Simulation summary

Q: What does DFT (r2SCAN) give for the zinc platinum oxide Zn$_2$PtO$_4$ (space group P4$_3$22, #95) (remark: without LO-TO splitting)?
A: The maximum zone-center phonon frequency (no LO-TO splitting) is 644 1/cm.

Q: What does hybrid DFT (HSE06) give for the chromium carbide Cr$_4$C$_5$ (space group I4/m, #87) (remark: without LO-TO splitting)?
A: The maximum zone-center phonon frequency (no LO-TO splitting) is 703 1/cm.

Q: What does PET-MAD-S 1.6 (machine-learned potential) give for Na2AgPO4 (space group I-42m) (remark: without LO-TO splitting)?
A: The maximum zone-center phonon frequency (no LO-TO splitting) is 972 1/cm.